We ran r²SCAN+rVV10 on the LaOBr homobilayer and found that its interfacial work of separation is 0.401 J/m^2, its interlayer shear stiffness is 58.9 GPa/nm and its vertical distance between the layers' facing surface atoms is 2.13 Å.

When C₁₆H₁₂CdN₁₀S₂ (P1̄) is calculated with r²SCAN+rVV10 shifted to the HSE06 gap, the refractive index at 589 nm in a direction 35° from the b axis is 1.61, the index of refraction at 49° to the a-axis for a wavelength of 589 nm is 1.93 and the index of refraction at 45° to the a-axis for a wavelength of 589 nm is 2.01.

We ran r²SCAN+rVV10 on Na3Pa2ZrTe6 (C2/m) and found that its DOS at the Fermi level (SOC included) is 0.58 per eV per atom.

When a neutral vanadium-on-Zr antisite in ZrV₄W (F4̄3m) (24-atom supercell, elemental reference states) is calculated with PET-MAD-S 1.6 (machine-learned potential), the E_form is 0.18 eV.

When Ti₂Ni (I4/mmm) is calculated with r²SCAN+DMFT at 600 K with a fixed double counting, paramagnetic, the DMFT-calculated electronic gap of the paramagnet is 0.0 eV, the DMFT mass enhancement 1/Z is 1.20, the Sommerfeld constant per formula unit calculated within DMFT is 5.6 mJ/(mol K²), the largest equal-time local moment along one axis in DMFT is 1.62 μB and the largest long-time local moment (z component, paramagnetic DMFT) is 0.10 μB.

When NbPd2Al3 (P4/mmm) is calculated with r2SCAN, the unscreened plasma energy of the conduction electrons is 5.00 eV, the smallest principal Drude plasma energy ħω_p is 4.86 eV, the lowest bulk plasmon energy is 18.39 eV, the localized surface plasmon resonance quality factor −ε1/ε2 at 633 nm is 0.16, the solar absorptance αs (opaque) is 40 % and the daylight transmission at 10 nm thickness is 27 %.

When La2GeSi (Cmc21) is calculated with r2SCAN, the intraband plasma frequency is 2.93 eV, the root-mean-square Fermi velocity is 3.62 ×10⁵ m/s, the λ × ρ0 is 21.7 ×10⁻¹⁶ Ω m², the smallest principal plasma frequency is 2.50 eV, the largest principal plasma frequency is 3.32 eV and the figure of merit ρλ along the optimal transport axis is 17.8 ×10⁻¹⁶ Ω m².

We ran r2SCAN on Mg₂AuAl(0001) surface (P6₃/mmc) (terminated by Mg over AuAl) and found that its E_surf is 0.84 J/m^2.

When LaPrSn₆ (P4/mmm) is calculated with r2SCAN, the theoretical density is 7.50 g/cc, the E_hull (compound itself excluded from the hull) is 20 meV/atom and the electronic DOS g(EF) is 0.63 per eV per atom.

We ran HSE06 + spin-orbit coupling on p-type carriers in Zr₄O₅N₂ (I4cm) and found that its maximum power factor divided by relaxation time at 300 K is 16 ×10¹⁰ W/(m K² s), its maximum power factor divided by relaxation time at 600 K is 26 ×10¹⁰ W/(m K² s) and its maximum power factor divided by relaxation time at 900 K is 28 ×10¹⁰ W/(m K² s).

We ran r2SCAN on Ca2Ir3PtGa4 (P-4m2) and found that its bulk modulus B is 131 GPa.

We ran the study of a defect (r²SCAN+rVV10, along one configuration coordinate) on a P-on-S substitution in CsYCdS₃ (Cmcm) and found that its room-temperature linewidth of the acceptor emission band is 0.45 eV and its HR factor of the defect is 27.8.

We ran r2SCAN on a neutral Se vacancy (next to 1 Fe and 2 V) in V3FeGaSe8 (R3m) (26-atom cell, from the pure elements) (remark: doubtful: the cells may differ in a second way, such as a distortion that only some of them made, so their differences needn't come from the stated change) and found that its E_form is 1.60 eV.

When La_W at the WSi₂(110)/Si(001) interface (impurity sheet density 1.12×10¹⁴ cm⁻²) is calculated with HSE06 (remark: another sort of site lies lower; an idealized interface; the same calculation in r2SCAN failed its lab check), the Schottky barrier height for electrons, φBn is 0.61 eV and the p-type Schottky barrier height is 0.54 eV.

We ran r²SCAN+rVV10 on PbYInBr6 (P-31c) and found that its average net Bader charge per Pb atom is 1.21 e, its average net Bader charge per Y atom is 2.09 e, its average net Bader charge per In atom is 0.78 e and its average net Bader charge per Br atom is -0.68 e.

When Na₂MgSnSSe₃ (Cm) is calculated with MS0 (remark: doubtful), the direction-averaged hole mass mh (harmonic mean) is 1.222 m0.